Fe11Ti5O24 in P1 | DFT-HSE06 | calculated density: 4.98 g cm⁻³ | E_hull (compound itself excluded from the hull): 32 meV per atom
MnCo7Sr16Te8O48 in P-1, triclinic | r2SCAN+U | calculated density: 5.99 g cm⁻³ | E_hull (compound itself excluded from the hull): 0 meV per atom
AgPd2Gd in P4/mmm, tetragonal | DFT-r2SCAN | calculated density: 10.91 g cm⁻³ | E_hull (compound itself excluded from the hull): 33 meV per atom | cohesive energy: 4.41 eV per atom | total DOS at the Fermi energy: 0.34 per eV per atom
Rh4O3 in R-3m, rhombohedral | DFT-r2SCAN | calculated density: 9.11 g cm⁻³ | E_hull (compound itself excluded from the hull): 169 meV per atom | cohesive energy: 4.80 eV per atom | total DOS at the Fermi energy: 0.43 per eV per atom
amorphous Si92Al8 oxide | a learned potential | mass density (ρ): 2.193 g cm⁻³ | number density: 65.857 atoms/nm³ | coordination number averaged over all cations: 3.992
Sn2VF6 in C2/c | r2SCAN+U (remark: elastically unstable) | calculated density: 4.81 g cm⁻³
melt-quenched amorphous SiZrTiOx (Si:Zr:Ti = 55:25:20) | r2SCAN+rVV10 (remark: a learned potential made the glass) | mass density (ρ): 3.29 g cm⁻³
Ni2Bi in I4/mmm | r2SCAN+rVV10 | calculated density: 11.93 g cm⁻³ | E_hull (compound itself excluded from the hull): 274 meV per atom | cohesive energy: 3.85 eV per atom | total DOS at the Fermi energy: 0.51 per eV per atom
O3-ScNaO2 in R-3m, rhombohedral | DFT-r2SCAN | calculated density: 3.58 g cm⁻³ | E_hull (compound itself excluded from the hull): -196 meV per atom | cohesive energy: 5.81 eV per atom
Ba4Ta2O9 in C2/c | DFT-r2SCAN | calculated density: 7.02 g cm⁻³
BiIn2Pt9 in P4/mmm, tetragonal | DFT-r2SCAN | calculated density: 18.27 g cm⁻³ | E_hull (compound itself excluded from the hull): 20 meV per atom | cohesive energy: 5.17 eV per atom | total DOS at the Fermi energy: 0.48 per eV per atom
Bi2CuO4 in P4/ncc | r2SCAN+U+rVV10 | calculated density: 8.76 g cm⁻³ | E_hull (compound itself excluded from the hull): -27 meV per atom; vs measured: density = 8.64 g/cm³ (kusachiite, X-ray density)
chalcopyrite CdGeAs2 in I-42d, tetragonal | r2SCAN+rVV10 | calculated density: 5.58 g cm⁻³ | E_hull (compound itself excluded from the hull): -15 meV per atom | cohesive energy: 3.01 eV per atom; vs measured: density = 5.6 g/cm³ (chalcopyrite, pycnometric)
melt-quenched amorphous Ta0.47Bi0.19Hf0.18Ti0.16Ox | r2SCAN+rVV10 (remark: a learned potential made the glass) | mass density (ρ): 7.70 g cm⁻³
GaZnNi3MnBaGeAs in P4/nmm, tetragonal | DFT-r2SCAN | calculated density: 6.96 g cm⁻³ | E_hull (compound itself excluded from the hull): 59 meV per atom | cohesive energy: 3.88 eV per atom | total DOS at the Fermi energy: 0.44 per eV per atom
In4Se3S in Pmn21 | r2SCAN+rVV10 (remark: elastically unstable) | calculated density: 4.73 g cm⁻³
LaGa3N4 in I-42m, no spin | DFT-r2SCAN | calculated density: 6.24 g cm⁻³ | cohesive energy: 4.62 eV per atom
amorphous Fe58B24Co18 | DFT-r2SCAN (remark: a learned potential made the glass) | mass density (ρ): 7.48 g cm⁻³
RhFe2 in I4/mmm, tetragonal | DFT-r2SCAN | calculated density: 9.24 g cm⁻³ | E_hull (compound itself excluded from the hull): 3 meV per atom | cohesive energy: 5.12 eV per atom | total DOS at the Fermi energy: 0.50 per eV per atom
Al2Os2RuGe3 in P-4n2, tetragonal | DFT-r2SCAN | calculated density: 10.55 g cm⁻³ | cohesive energy: 5.48 eV per atom
Ruddlesden-Popper Al2Sm2SrO7 | DFT-r2SCAN | calculated density: 6.71 g cm⁻³ | E_hull (compound itself excluded from the hull): -19 meV per atom
SiTe3 in P21/c, monoclinic | r2SCAN+rVV10 | calculated density: 5.14 g cm⁻³ | E_hull (compound itself excluded from the hull): 62 meV per atom | cohesive energy: 3.08 eV per atom
W3C2O2 in R-3m, rhombohedral | DFT-r2SCAN | calculated density: 12.97 g cm⁻³ | cohesive energy: 7.38 eV per atom | total DOS at the Fermi energy: 0.10 per eV per atom
AlOsO4 in Cmmm | DFT-r2SCAN | calculated density: 7.88 g cm⁻³ | E_hull (compound itself excluded from the hull): 30 meV per atom | cohesive energy: 5.83 eV per atom | total DOS at the Fermi energy: 0.08 per eV per atom
amorphous Y62Ta32Al6 oxide | r2SCAN+rVV10 (remark: a learned potential made the glass) | mass density (ρ): 6.363 g cm⁻³ | E-modulus: 118.223 GPa | average number of nearest neighbors per cation: 6.401 | average bond distance: 2.200 angstrom | formation energy: -3.574 eV per atom
melt-quenched amorphous Hf0.79Zr0.15Ba0.06Ox | r2SCAN+rVV10 (remark: a learned potential made the glass) | mass density (ρ): 8.553 g cm⁻³ | E-modulus: 129.266 GPa | average number of nearest neighbors per cation: 6.490 | average bond distance: 2.173 angstrom | formation energy: -3.699 eV per atom
MnCsFrF5 in Pmmm, orthorhombic | DFT-HSE06 | calculated density: 4.566 g cm⁻³ | average nearest-neighbor distance: 2.227 angstrom | unit cell dimension a: 4.289 angstrom | lattice constant b: 6.458 angstrom | c-axis lattice parameter: 6.642 angstrom | average nearest-neighbor distance at the 10-coordinate Cs site: 3.174 angstrom
SrCu3Ru4O12 in Im-3 | DFT-r2SCAN | calculated density: 7.04 g cm⁻³ | E_hull (compound itself excluded from the hull): 0 meV per atom | cohesive energy: 4.90 eV per atom | total DOS at the Fermi energy: 0.31 per eV per atom
Ag3Au3Sn2 in Pmn21, 2 + 2 superlattice | DFT-r2SCAN | calculated density: 12.50 g cm⁻³ | average nearest-neighbor distance: 2.886 angstrom | unit cell dimension a: 9.367 angstrom | lattice constant b: 6.462 angstrom | c-axis lattice parameter: 5.057 angstrom | mean bond length at the Ag site for 12-fold coordination: 3.006 angstrom
HgMg2O3 in P-1, triclinic | r2SCAN+rVV10 | calculated density: 6.80 g cm⁻³ | E_hull (compound itself excluded from the hull): 54 meV per atom | cohesive energy: 4.27 eV per atom
ZnAu2IrSc4 in R-3m, rhombohedral | DFT-r2SCAN | calculated density: 9.324 g cm⁻³ | average nearest-neighbor distance: 2.812 angstrom | unit cell dimension a: 4.713 angstrom | c-axis lattice parameter: 23.09 angstrom | average nearest-neighbor distance at the 14-coordinate Au site: 3.085 angstrom
InBO2 in P-3m1, trigonal | DFT-r2SCAN | calculated density: 3.86 g cm⁻³ | cohesive energy: 5.44 eV per atom